compound	space group	theory	result
MgZrIrRh	F-43m	r2SCAN	volume of the unit cell 259.3 Å³; number of formula units Z 4
Fe9Al2Si	P-3m1	MACE-MPA-0 (machine-learned potential)	cell volume (12 atoms) 139.8 Å³